Within r²SCAN+U, tetragonal rubidium thallium nickel fluoride (RbTl2Ni2F7) in I4/mmm, no. 139 is found to have a net magnetic moment of 0.00 μB/formula unit.
tetragonal Hf-Pt-Al compound HfPt5Al in P4/mmm, no. 123 was studied in r2SCAN, where its net magnetic moment equals 0.00 μB/formula unit.
monoclinic WICl3 in C2/m, no. 12 was studied in r²SCAN+U+rVV10, where its net magnetic moment equals 0.00 μB/formula unit.
tetragonal scandium rhodium phosphide (ScRh5P) in P4/mmm, no. 123 was studied in r2SCAN, where its net magnetic moment equals 0.00 μB/formula unit.
orthorhombic Eu-Mg compound EuMg5 in Cmmm, no. 65 was studied in LDA+U+SOC (remark: not the ground state), where its net magnetic moment equals 7.19 μB/formula unit.
Within PBE, tetragonal potassium cadmium antimonide (KCdSb) in P4/nmm, no. 129 is found to have a net magnetic moment of 0.00 μB/formula unit.
Within r2SCAN, trigonal barium iodide (BaI2) in P-3m1, no. 164 is found to have a net magnetic moment of 0.00 μB/formula unit.
Within r²SCAN+rVV10, monoclinic MnBr2·2H2O in C2/m, no. 12 is found to have a net magnetic moment of 0.00 μB/formula unit.